Simulation summary

hexagonal ZrIr3B4 (space group P6_3/m, #176) by r2SCAN -> elastic shear modulus 114 GPa, modulus of elasticity 301 GPa, Poisson ratio 0.32, ρ 13.4 g/cc, bulk modulus B 275 GPa, AU 0.24
orthorhombic Ca2AgGe2Si (space group Fmmm, #69) by r2SCAN -> elastic shear modulus 41.5 GPa, modulus of elasticity 102 GPa, Poisson ratio 0.23, ρ 4.48 g/cc, bulk modulus B 56.9 GPa, AU 0.88
Ti4MoCo3 (space group P4/mmm) by r2SCAN -> elastic shear modulus 65 GPa
WMo2Fe3Ge3 (space group P3m1) by r2SCAN -> elastic shear modulus 110 GPa, modulus of elasticity 284 GPa
cubic In3AlAs4 (space group P-43m, #215) by r2SCAN+rVV10 -> elastic shear modulus 32 GPa, modulus of elasticity 82 GPa
ScZn2Al2 (space group I4/mmm) by r2SCAN -> elastic shear modulus 56.2 GPa, modulus of elasticity 140 GPa, Poisson ratio 0.25, ρ 4.48 g/cc, bulk modulus B 91.6 GPa, AU 0.11
LaMg2Si2 (space group P4/mmm) by r2SCAN -> elastic shear modulus 54 GPa, modulus of elasticity 128 GPa
cubic Mg3Al (space group Pm-3m, #221) by r2SCAN -> elastic shear modulus 28 GPa, modulus of elasticity 71 GPa
hexagonal Sc2Tc3Ru (space group P6_3/mmc, #194) by r2SCAN -> elastic shear modulus 49 GPa, modulus of elasticity 136 GPa
monoclinic LaCu6 (space group P2_1/c, #14) by r2SCAN -> elastic shear modulus 30 GPa, modulus of elasticity 82 GPa
CrSe2 (space group P63/mmc) by r2SCAN+rVV10 -> elastic shear modulus 22.8 GPa, modulus of elasticity 57.0 GPa, Poisson ratio 0.25, ρ 5.75 g/cc, bulk modulus B 31.9 GPa, AU 3.2
YFe5B2 (space group Immm) by r2SCAN -> elastic shear modulus 102 GPa, modulus of elasticity 256 GPa, Poisson ratio 0.25, ρ 6.87 g/cc, bulk modulus B 168 GPa, AU 0.95
tetragonal PbTe3 (space group I4/mmm, #139) by r2SCAN+rVV10 -> elastic shear modulus 14.7 GPa, modulus of elasticity 40.0 GPa, Poisson ratio 0.36, ρ 7.44 g/cc, bulk modulus B 49.3 GPa, AU 8.1
hexagonal MgCoOS (space group P6_3mc, #186) by r2SCAN+rVV10 -> elastic shear modulus 28 GPa, modulus of elasticity 75 GPa
monoclinic MoO(PO4) (space group Cc, #9) by r2SCAN+U -> elastic shear modulus 45 GPa, modulus of elasticity 111 GPa
hexagonal Y3CoAl3Ge2 (space group P-62m, #189) by r2SCAN -> elastic shear modulus 74.7 GPa, modulus of elasticity 178 GPa, Poisson ratio 0.19, ρ 5.32 g/cc, bulk modulus B 96.5 GPa, AU 0.34
GaTeF (space group Pm) by r2SCAN+rVV10 -> elastic shear modulus 16.7 GPa, modulus of elasticity 41.4 GPa, Poisson ratio 0.24, ρ 5.26 g/cc, bulk modulus B 20.2 GPa, AU 4.5
hexagonal Nb2Mn3Fe (space group P6_3/mmc, #194) by r2SCAN -> elastic shear modulus 96.3 GPa, modulus of elasticity 235 GPa, Poisson ratio 0.22, ρ 8.11 g/cc, bulk modulus B 140 GPa, AU 0.02
SrAg (space group Pnma) by r2SCAN -> elastic shear modulus 15 GPa, modulus of elasticity 39 GPa
C12H26Br2CaN6O8 (space group P-1) by r2SCAN+rVV10 -> elastic shear modulus 8.5 GPa, modulus of elasticity 22.0 GPa, Poisson ratio 0.29, ρ 1.81 g/cc, bulk modulus B 16.4 GPa, AU 2.5
hexagonal Nb2NiZn3 (space group P6_3/mmc, #194) by r2SCAN -> elastic shear modulus 94.2 GPa, modulus of elasticity 238 GPa, Poisson ratio 0.26, ρ 8.59 g/cc, bulk modulus B 168 GPa, AU 0.02
cubic ZrNiIrAl (space group F-43m, #216) by r2SCAN -> elastic shear modulus 66.8 GPa, modulus of elasticity 180 GPa, Poisson ratio 0.34, ρ 10.1 g/cc, bulk modulus B 192 GPa, AU 0.83
orthorhombic In2SnS4 (space group Cmcm, #63) by r2SCAN -> elastic shear modulus 28.6 GPa, modulus of elasticity 74.8 GPa, Poisson ratio 0.31, ρ 5.08 g/cc, bulk modulus B 64.9 GPa, AU 0.35; vs experiment: In11Sn5.5S22 (alloy): density = 4.99 g/cm³ (single crystal, monoclinic, a = 1563.6 pm cell, X-ray)
1T-HfS2 (space group P-3m1, #164) by r2SCAN+rVV10 -> elastic shear modulus 27 GPa, modulus of elasticity 66 GPa
triclinic BiCoF6 (space group P-1, #2) by r2SCAN+U -> elastic shear modulus 17.6 GPa, modulus of elasticity 40.5 GPa, Poisson ratio 0.15, ρ 5.41 g/cc, bulk modulus B 15.8 GPa, AU 7.4
orthorhombic Li5MoBr8 (space group Cmmm, #65) by r2SCAN+U -> elastic shear modulus 13 GPa, modulus of elasticity 32 GPa
cubic La2AgIn (space group Fm-3m, #225) by r2SCAN -> elastic shear modulus 15.2 GPa, modulus of elasticity 41.5 GPa, Poisson ratio 0.36, ρ 6.96 g/cc, bulk modulus B 49.6 GPa, AU 1.8
triclinic K8SrCdW4ReO20(AsO4) (space group P1, #1) by r2SCAN -> elastic shear modulus 12 GPa, modulus of elasticity 31 GPa
monoclinic Mg6Pd3Sn (space group C2/c, #15) by r2SCAN -> elastic shear modulus 32 GPa, modulus of elasticity 84 GPa
antiperovskite Sc3AlC (space group Pm-3m, #221) by r2SCAN -> elastic shear modulus 90.4 GPa, modulus of elasticity 211 GPa, Poisson ratio 0.17, ρ 3.16 g/cc, bulk modulus B 106 GPa, AU 0.01
tetragonal La5RuAg4 (space group P4/mmm, #123) by r2SCAN -> elastic shear modulus 11.8 GPa, modulus of elasticity 33.2 GPa, Poisson ratio 0.40, ρ 7.66 g/cc, bulk modulus B 57.0 GPa, AU 0.57
monoclinic C7H5N4Tl (space group C2/c, #15) by r2SCAN+rVV10 -> elastic shear modulus 4.4 GPa, modulus of elasticity 12.2 GPa, Poisson ratio 0.38, ρ 3.05 g/cc, bulk modulus B 16.6 GPa, AU 0.52